Computed values

CdMoTe₂ (space group Cm, #8) | r2SCAN+rVV10 | volume of the conventional unit cell 1450 Å³ | number of atoms in the cell 48
LiBH₄ (lithium tetrahydroborate) (space group P4₂/n, #86) | DFT-r2SCAN | unit cell volume 406.1 Å³ | number of atoms in the cell 48
Ag3TaS4 (space group P-43m) | DFT-r2SCAN | unit cell volume (Z = 1) 225.1 Å³
BaCaSn₂O₆ (space group P4/mmm, #123) | DFT-PBE | volume of the unit cell (10 atoms) 140.4 Å³ | volume per atom 14.04 Å³
Li2GeBr4 (space group I4/mmm) | r2SCAN+rVV10 | conventional cell volume (Z = 2) 402.1 Å³ | volume per atom 28.72 Å³
RbCuMnTe₂ (space group Cmme, #67) | r2SCAN+rVV10 | cell volume V 560.8 Å³ | number of formula units Z 4
Mg2SnSiN4 (space group I-42m) | DFT-HSE06 | unit-cell volume 192.0 Å³ | number of formula units Z 2
Ca₂AgCu₄As₃ (space group P4̄m2, #115) | DFT-PBEsol | volume of the conventional unit cell (Z = 1) 173.2 Å³
SrCa₃O₁₂ (space group C2, #5) | DFT-r2SCAN | volume of the conventional unit cell 406.3 Å³ | number of atoms in the cell 32 | volume per atom 12.70 Å³
BiAlSe₃ (space group R3m, #160) | HSE06+D3(BJ) | unit cell volume (hexagonal axes, 15 atoms) 351.7 Å³
CrRu (space group Pm3̄m, #221) | DFT-PBEsol | cell volume 25.50 Å³ | number of formula units Z 1
Zr₂Au₆In (space group C2/m, #12) | DFT-r2SCAN | unit cell volume (18 atoms) 338.9 Å³ | volume per atom 18.83 Å³
VNiPt2 (space group I4/mmm) | DFT-r2SCAN | cell volume (Z = 2) 108.0 Å³ | volume per atom 13.50 Å³
YFe₂Si₂ (space group I4/mmm, #139) | SevenNet-l3i5 (machine-learned potential) | conventional cell volume (Z = 2) 150.0 Å³ | volume per atom 15.00 Å³
Li₄CoF₇ (space group P1, #1) | r2SCAN+U | unit cell volume (12 atoms) 120.0 Å³
Zr2TaIn (space group P4/mmm) | DFT (LDA) | cell volume V (Z = 1) 79.60 Å³ | volume per atom 19.90 Å³
VSn₃S₄Se₄ (space group P3̄m1, #164) | PBE+D3(BJ) | cell volume 268.9 Å³ | number of atoms in the cell 12 | volume per atom 22.41 Å³
Cs2NaZrI6 (space group C2/m) | r2SCAN+rVV10 | volume of the conventional unit cell (20 atoms) 849.4 Å³
AgTaS₃ (space group Pnma, #62) | DFT-r2SCAN | volume of the unit cell 469.2 Å³ | number of formula units Z 4 | volume per atom 23.46 Å³
tetragonal sodium thioantimonate (space group P4̄2₁c, #114) | DFT-r2SCAN | cell volume (Z = 2) 373.3 Å³
SrHfBi4Sb2 (space group P-4m2) | PET-OMat-S (machine-learned potential) | unit-cell volume 238.3 Å³ | number of formula units Z 1
BaPb₃ (space group Pm3̄m, #221) | DFT-r2SCAN | unit-cell volume (4 atoms) 133.3 Å³
Mg₃Zn₂O₅ (space group R3̄m, #166) | r2SCAN+rVV10 | cell volume (hexagonal axes) 281.9 Å³ | number of atoms in the cell 30 | volume per atom 9.395 Å³
Mg₂AsBr (space group R3̄m, #166) | DFT-HSE06 | cell volume V (hexagonal axes, 12 atoms) 274.3 Å³ | volume per atom 22.86 Å³